Calculated properties

DFT-r2SCAN gives Ba2Cd(HPO4)2(H2PO4)2 (P21/c) an average electron effective mass of 0.60 m_0. DFT-r2SCAN predicts that Suzuki-type Li6MgCl8 has an average electron effective mass of 0.44 m_0. DFT-r2SCAN predicts that Pb3In4O9 (#155) has an average electron effective mass of 0.59 m_0. DFT-r2SCAN gives Tl3Sc3HfS8 (#166) an average electron effective mass of 0.73 m_0. DFT-r2SCAN predicts that KNa3Cu2As2 (#6) has an average electron effective mass of 0.27 m_0. r²SCAN+rVV10 gives Sr(H2PO4)2 (#1) an average electron effective mass of 0.51 m_0. r²SCAN+rVV10 predicts that Ag2In2TeS3 (#5) has an average electron effective mass of 0.12 m_0. TASK gives Li3PSO3 (Cm) an average electron effective mass of 0.69 m_0. r²SCAN+rVV10 gives SrCa2MgBr8 (P2/m) an average electron effective mass of 0.47 m_0. BLYP predicts that K3Ta2SbO9 (P-3m1) has an average electron effective mass of 0.83 m_0. DFT-r2SCAN predicts that Cd7P10 (#43) has an average electron effective mass of 0.39 m_0. DFT-r2SCAN predicts that Sr(PF6)Cl (#160) has an average electron effective mass of 0.55 m_0. r²SCAN+rVV10 gives Na4Ba3P4 (#71) an average electron effective mass of 0.55 m_0. DFT-r2SCAN gives SrVN2 (P21/c) an average electron effective mass of 1.60 m_0. r²SCAN+rVV10 predicts that Cs2AgCl5 (I4mm) has an average electron effective mass of 6.70 m_0. r²SCAN+SOC predicts that La2Zr2O7 (Fd-3m) (-1.2% biaxial strain in the (111) plane) has an average electron effective mass of 1.08 m_0. DFT-r2SCAN gives RaPtTeO6 (#149) an average electron effective mass of 1.80 m_0. DFT-r2SCAN predicts that rossite CaV2O6·4H2O has an average electron effective mass of 8.80 m_0. DFT-r2SCAN predicts that Ca2P2Se6 (#14) has an average electron effective mass of 1.50 m_0. r²SCAN+rVV10 predicts that CsKS (#62) has an average electron effective mass of 0.32 m_0. DFT-r2SCAN gives Ba2HoCu3O6 (#123) an average electron effective mass of 0.99 m_0. DFT-r2SCAN predicts that NaSrAlF6 (#149) has an average electron effective mass of 0.57 m_0. DFT-r2SCAN predicts that BaSrCdCl6 (#44) has an average electron effective mass of 0.77 m_0. r²SCAN+rVV10 gives (H3O)F (#62) an average electron effective mass of 0.54 m_0. DFT-r2SCAN gives YAgSe2 (#12) (-1.5% biaxial strain parallel to (100)) (remark: doubtful) an average electron effective mass of 0.72 m_0. DFT-PBEsol gives BaSrSb2O4Cl2 (#38) an average electron effective mass of 0.72 m_0. r²SCAN+rVV10 predicts that C18H26Mo4N6O14 (P-1) has an average electron effective mass of 3.50 m_0. r²SCAN+D3(BJ) gives Se (#15) (remark: doubtful: it relaxed to a cell whose proportions differ from the given one's by over 8%) an average electron effective mass of 0.36 m_0. DFT-PBEsol gives KSrSb (P4/nmm) an average electron effective mass of 0.22 m_0. r²SCAN+D3(BJ) gives AgH4WNS4 (#82) an average electron effective mass of 1.95 m_0. DFT-PBEsol gives Ag3TaSSe3 (#160) (-2% biaxial strain parallel to (11-20)) an average electron effective mass of 0.47 m_0. rev-vdW-DF2 gives Sr2ZnPbS4 (#10) an average electron effective mass of 0.34 m_0.